Computed values

Calculations on ilmenite cadmium metastannate (space group R-3) with OFR2 yield a cell volume (hexagonal axes, Z = 6) of 391.2 Å³. With PET-MAD-S 1.6 (machine-learned potential), we obtain for HfPd2Cu (space group P4/mmm) a cell volume (Z = 1) of 60.61 Å³. Calculations on Ga2AlP2Sb (space group P3m1) with LDA yield a cell volume of 135.8 Å³, a number of formula units Z of 1 and a volume per atom of 22.63 Å³. Calculations on B19 TiPd (space group Pmma) with r²SCAN yield a cell volume (Z = 2) of 62.12 Å³. With r²SCAN, we obtain for LiCrW2O8 (space group P2) a cell volume of 126.8 Å³, a number of formula units Z of 1 and a volume per atom of 10.57 Å³. With HSE, we obtain for CsRbTe (space group F-43m) a cell volume of 675.7 Å³ and a number of atoms in the cell of 12. Calculations on Ti4AlSb2 (space group I4/mcm) with r²SCAN yield a cell volume of 546.3 Å³, a number of formula units Z of 4 and a volume per atom of 19.51 Å³. With r²SCAN, we obtain for Hf2S3 (space group C2/m) a cell volume of 395.5 Å³ and a number of formula units Z of 4. With r2SCAN+rVV10, we obtain for NaPrTe2 (space group Fd-3m) a cell volume of 2131 Å³ and a number of atoms in the cell of 64. Calculations on Cu7Ga5 (space group P-1) with r²SCAN yield a cell volume of 154.6 Å³ and a number of atoms in the cell of 12. With GGA-PBE, we obtain for Y2Sc2GaN5 (space group I4/mmm) a cell volume of 254.3 Å³, a number of atoms in the cell of 20 and a volume per atom of 12.72 Å³. With PBE+D3(BJ), we obtain for Cd2SSe (space group R3m) a cell volume (hexagonal axes) of 322.9 Å³ and a number of formula units Z of 3. With Stillinger-Weber (force field), we obtain for Hg2ZnSeTe2 (space group Imm2) a cell volume of 358.0 Å³, a number of formula units Z of 2 and a volume per atom of 29.83 Å³. With r2SCAN+rVV10, we obtain for C14H15ClHg2I2N2OS (space group P-1) a cell volume (Z = 2) of 981.2 Å³ and a volume per atom of 12.91 Å³. Calculations on U2RuGa8 (space group P4/mmm) with LDA (remark: not the ground state; doubtful) yield a cell volume (Z = 1) of 190.1 Å³. With LDA, we obtain for TiGe (space group Cmmm) a cell volume (Z = 2) of 60.32 Å³. With PET-MAD-S 1.6 (machine-learned potential), we obtain for Pb2SnS2Te (space group P-3m1) a cell volume of 172.4 Å³, a number of atoms in the cell of 6 and a volume per atom of 28.73 Å³. Calculations on La2Ni2Sn (space group Immm) with BEEF-vdW yield a cell volume of 229.1 Å³, a number of atoms in the cell of 10 and a volume per atom of 22.91 Å³. Calculations on PdSb3As3P (space group Pm-3m) with LDA yield a cell volume (8 atoms) of 167.0 Å³. With PET-OMat-S (machine-learned potential), we obtain for Mn3Ni2Cu (space group P3m1) a cell volume (Z = 1) of 65.44 Å³. With HSE06+D3, we obtain for Bi3SbTe6 (space group R-3m) a cell volume (hexagonal axes, 60 atoms) of 1905 Å³. With vdW-DF2, we obtain for SrPtGa (space group P63/mmc) a cell volume (6 atoms) of 158.1 Å³. Calculations on BaZrGe2O7 (space group Imma) with rigid-ion Morse (force field) yield a cell volume of 522.7 Å³ and a number of formula units Z of 4. With r2SCAN+rVV10, we obtain for RuIrTeO6 (space group P312) a cell volume of 97.56 Å³, a number of formula units Z of 1 and a volume per atom of 10.84 Å³.